Compound	Symmetry	System	Theory	Remark	Result
Rh4Sn5	Fmmm	-	DFT-r2SCAN	-	real part of the dielectric constant at a wavelength of 633 nm -1.6; imaginary part of the dielectric function at 633 nm 22
InCu<sub>2</sub>Ba<sub>2</sub>	Immm	-	PET-MAD-S 1.6 (machine-learned potential)	-	volume per atom 28 Å^3/atom
NiCuIr<sub>4</sub>W<sub>2</sub>	P4/nmm	+3% (001) biaxial strain	DFT-r2SCAN	doubtful	strain energy per atom 27.20 meV/atom
Lu<sub>2</sub>La<sub>2</sub>Si<sub>2</sub>O	I4/mmm	-	DFT-r2SCAN	-	volume per atom 23 Å^3/atom
AlB2-type LuB<sub>2</sub>	-	-	DFT-r2SCAN	-	wavelength at the reflectance minimum 440 nm; reflectance at the dip minimum 30 %
BaSnOTe	Pnma	-	r²SCAN+rVV10	-	phonon contribution to the Helmholtz free energy (T = 50 K) 28 meV/atom; phonon contribution to the Helmholtz free energy (T = 100 K) 21 meV/atom; phonon contribution to the Helmholtz free energy (T = 200 K) -5 meV/atom; phonon contribution to the Helmholtz free energy (T = 298 K) -41 meV/atom; phonon contribution to the Helmholtz free energy (T = 600 K) -196 meV/atom; phonon contribution to the Helmholtz free energy (T = 1000 K) -461 meV/atom
C2H6Zn	P21/c	at 2 GPa	HLE17	-	average electron effective mass 1.79 m0
RbK2NaBr4	P2/m	-	rSCAN	-	calculated energy band gap 4.8 eV
OsCrBaO<sub>6</sub>	P312	Mössbauer signal from 189Os nuclei	DFT-r2SCAN	-	Os Mössbauer isomer shift with respect to the ¹⁸⁹Ir source -1.39 mm/s
RuGaSr<sub>4</sub>O<sub>8</sub>	Cmmm	T = 300 K	DFT-r2SCAN	-	third-order anharmonic force in classically sampled thermal configurations as a percent of the harmonic force 15; percent 4-phonon contribution to τ⁻¹ of heat-carrying phonons 13; percentage contribution of tunneling to thermal conductivity 10
NaBaTiBiO6	F-43m, #216	+1% (001) biaxial strain	SCAN+rVV10	doubtful	average electron effective mass 0.34 m0
La2In8Sn	P4/mmm	-	DFT-r2SCAN	-	5d orbital population per La atom (occupied states) 2.5; centroid of the occupied La 5d PDOS (E<sub>F</sub> = 0) -2.17 eV; 4f orbital population per La atom (occupied states) 0.1; centroid of the occupied La 4f PDOS (E<sub>F</sub> = 0) -1.23 eV; 5s orbital population per In atom (occupied states) 1.2; centroid of the occupied In 5s PDOS (E<sub>F</sub> = 0) -5.06 eV
amorphous Co65Zr20B15	-	-	DFT-r2SCAN	a learned potential made the glass	mass density (ρ) 7.92 g cm⁻³
Sn<sub>3</sub>Rh<sub>2</sub>NiSc<sub>3</sub>	P-62m	-	DFT-r2SCAN	-	calculated energy band gap 0.0 eV
double perovskite TaInBa<sub>2</sub>O<sub>6</sub>(100)	-	terminated by O over 2 Ba, from the bulk band edges	DFT-r2SCAN	-	E<sub>vac</sub> − E<sub>CBM</sub> -0.6 eV
Al<sub>2</sub>GaN<sub>3</sub>	P3m1	-	DFT-PBEsol	without LO-TO splitting	ω<sub>max</sub>(Γ) 773 cm-1
YSr<sub>2</sub>SbO<sub>6</sub>	P2<sub>1</sub>/c	N on the O site (NO), Wyckoff 4e, fractional coordinates (0.27, 0.7, 0.04), defect formation energy minimized over allowed chemical potentials	r²SCAN with HSE06 band edges	-	energy of formation for net charge +1 with the electron chemical potential at the VBM 1.59 eV; energy of formation for net charge 0 with the electron chemical potential at the VBM 3.11 eV; energy of formation for net charge -1 with the electron chemical potential at the VBM 5.63 eV
BeK<sub>2</sub>O<sub>2</sub>	P2<sub>1</sub>/c	-	DFT-r2SCAN	-	volume per atom 16 Å^3/atom
Ru<sub>2</sub>VHf	Fm-3m	-	DFT-r2SCAN	-	imaginary part of the dielectric constant due to interband transitions at 0.5 eV 53; imaginary part of the dielectric constant due to interband transitions at 0.75 eV 45; imaginary part of the dielectric constant due to interband transitions at 1 eV 33; imaginary part of the dielectric constant due to interband transitions at 1.25 eV 31; imaginary part of the dielectric constant due to interband transitions at 1.5 eV 30; imaginary part of the dielectric constant due to interband transitions at 2 eV 37
Zn<sub>2</sub>PbCs<sub>2</sub>Te<sub>4</sub>	C2/m	-	DFT-PBEsol	-	calculated density 5.828 g cm⁻³; average nearest-neighbor distance 2.948 Å; unit-cell edge length a 17.00 Å; length of lattice vector b 4.486 Å; c-axis length 8.830 Å; interaxial angle β in the conventional cell 109.5 deg
crystalline Hf<sub>3</sub>AlN<sub>4</sub> on amorphous HfSiO<sub>4</sub>, with 4.5 O/nm² at the interface	-	-	r²SCAN with HSE06 band edges	a learned potential made the glass; doubtful	hole barrier height 4.796 eV
TaInO<sub>4</sub>	Cmmm	-	DFT-r2SCAN	has imaginary modes	optical permittivity ε<sub>opt</sub> 4.58; refraction index 2.14; birefringence magnitude 0.308; optical reflectivity at photon energies below E<sub>g</sub> 0.132; optical polarizability 9.63 Å³ per formula unit; highest polar LO phonon frequency 813 cm-1
In<sub>6</sub>Ba<sub>4</sub>O<sub>13</sub>	Iba2	conduction electrons	HSE06 with spin–orbit coupling	-	thermopower at 600 K for a doping level of 1e+18 cm⁻³ -427 uV/K; thermopower at 600 K for a doping level of 1e+19 cm⁻³ -234 uV/K; thermopower at 600 K for a doping level of 1e+20 cm⁻³ -83 uV/K
KGdGe2O6	C2/c	-	DFT-r2SCAN	-	3p orbital population per K atom (occupied states) 6.0; barycentre of the filled part of the K 3p band referenced to the valence band edge E<sub>v</sub> -10.95 eV; 5d orbital population per Gd atom (occupied states) 1.2; barycentre of the filled part of the Gd 5d band referenced to the valence band edge E<sub>v</sub> -2.35 eV; 4f orbital population per Gd atom (occupied states) 7.1; barycentre of the filled part of the Gd 4f band referenced to the valence band edge E<sub>v</sub> -1.73 eV